Calculated properties

[DFT (r2SCAN)] WRh3 in #194, (0001) facet, WRh3-terminated, with WRh3 beneath: scalar surface stress ½ Tr f (positive if tensile) = 3.7 N/m